Calculated properties

According to r²SCAN+rVV10, Ti2VIn [P4/mmm] (face: (1 0 2)) has a relative area of the {102} form in the equilibrium morphology of 6 %.